DFT results

Task: estimate the GGA-PBEsol result for RbLiCdO2 [P3m1].
Answer: unit cell volume 76.34 Å³ and number of atoms in the cell 5

Task: estimate the r²SCAN result for Hf4Cu2O [Fd-3m].
Answer: cell volume (Z = 16) 1781 Å³

Q: What does r²SCAN give for GdRu2Si2 [I4/mmm]?
A: The unit-cell volume (Z = 2) is 167.8 Å³.

Q: What does HSE give for In2B2PSbAs2 [Pm] (remark: doubtful: it relaxed to a cell whose proportions differ from the given one's by over 8%)?
A: The volume of the conventional unit cell is 166.4 Å³, the number of formula units Z is 1 and the volume per atom is 20.80 Å³.

Q: What does HSE give for TiNbCu4 [Immm]?
A: The unit cell volume is 161.2 Å³ and the number of formula units Z is 2.

Q: What does r²SCAN give for B2 LuIr [Pm-3m]?
A: The conventional cell volume is 37.30 Å³ and the number of atoms in the cell is 2.

Q: What does GGA-PBE give for full-Heusler LiIrGa2?
A: The cell volume V is 226.2 Å³, the number of formula units Z is 4 and the volume per atom is 14.14 Å³.

Q: What does r²SCAN give for VN [R3m]?
A: The volume of the conventional unit cell (hexagonal axes, Z = 18) is 308.5 Å³ and the volume per atom is 8.570 Å³.

Q: What does GGA-PBEsol give for PbSbO3 [Pm-3m]?
A: The volume of the unit cell is 72.44 Å³ and the number of formula units Z is 1.

Q: What does r²SCAN give for NiBe3Al2 [Cmcm]?
A: The unit cell volume (Z = 4) is 248.2 Å³.

Q: What does r²SCAN give for NaLiOs2O6 [P-62c]?
A: The unit cell volume is 245.8 Å³ and the number of atoms in the cell is 20.

Task: estimate the LDA result for Hg2TeF5 [Cm].
Answer: conventional cell volume 1670 Å³ and number of atoms in the cell 96

Q: What does GGA-PBEsol give for Au4In2Sn [R-3m]?
A: The conventional cell volume (hexagonal axes, 21 atoms) is 439.4 Å³.

Q: What does LDA give for MgZnRb2F6 [Fm-3m]?
A: The unit cell volume is 512.3 Å³ and the number of formula units Z is 4.

Q: What does LDA give for Zr4AlC2P [P-6m2]?
A: The cell volume (Z = 1) is 126.5 Å³.

Q: What does GGA-PBEsol give for TiFeNi2 [I4/mmm]?
A: The unit cell volume is 92.02 Å³ and the number of atoms in the cell is 8.

Task: estimate the CHGNet 0.3.0 (machine-learned potential) result for ScAlN2 [C2/m].
Answer: cell volume 241.3 Å³, number of formula units Z 6 and volume per atom 10.06 Å³

Task: estimate the MACE-MPA-0 (machine-learned potential) result for In6N2P2SbAs [P1].
Answer: unit cell volume 286.7 Å³ and number of formula units Z 1

Q: What does optPBE-vdW give for CuAsS [P-3m1]?
A: The unit cell volume (6 atoms) is 121.9 Å³.

Q: What does r²SCAN give for Sr6ZnIn5 [Cmmm]?
A: The conventional cell volume (Z = 2) is 787.4 Å³.

Task: estimate the GGA-PBE result for Ti2Fe4SnC [P4/mmm].
Answer: volume of the conventional unit cell (8 atoms) 96.21 Å³

Task: estimate the r²SCAN result for Rb2MgMn2ZnAs4 [C222].
Answer: conventional cell volume 512.8 Å³ and number of formula units Z 2

Task: estimate the r²SCAN result for SrTe3 [P-421m].
Answer: unit cell volume (8 atoms) 269.5 Å³ and volume per atom 33.69 Å³

Q: What does MACE-MPA-0 (machine-learned potential) give for Ta4GaTe4Se4 [F-43m]?
A: The conventional cell volume (Z = 4) is 1339 Å³.

Task: estimate the r²SCAN+rVV10 result for LiSrAlSb2 [P3m1].
Answer: unit cell volume (5 atoms) 138.8 Å³

Q: What does r²SCAN give for Sr2N2S [C2/c]?
A: The conventional cell volume is 409.8 Å³, the number of formula units Z is 4 and the volume per atom is 20.49 Å³.

Task: estimate the r²SCAN result for TaNi15Si24 [P3m1].
Answer: cell volume (40 atoms) 528.8 Å³

Q: What does PET-OMAD-S (machine-learned potential) give for SnP2 [Pa-3]?
A: The cell volume (12 atoms) is 249.9 Å³.

Q: What does r²SCAN give for Pt2ZnAl [I4/mmm]?
A: The unit cell volume is 113.6 Å³, the number of atoms in the cell is 8 and the volume per atom is 14.20 Å³.

Q: What does r²SCAN+D4 give for LiLa2CuO2S2 [P-4m2]?
A: The unit cell volume is 135.3 Å³, the number of formula units Z is 1 and the volume per atom is 16.91 Å³.

Q: What does r²SCAN+rVV10 give for C9H13NOS2 [P21/m]?
A: The unit cell volume (52 atoms) is 482.6 Å³.

Task: estimate the r²SCAN result for Li2Mg2RuPdSn2 [P-4m2].
Answer: volume of the unit cell (8 atoms) 132.3 Å³